{"compound": "Co5RhPt2", "space_group": "I4mm", "method": "r2SCAN + spin-orbit coupling", "MAE per unit volume [MJ/m³]": -3.13, "MCA energy [meV per magnetic atom]": -0.40, "total spin magnetisation (μ₀M_spin) [T]": 1.38}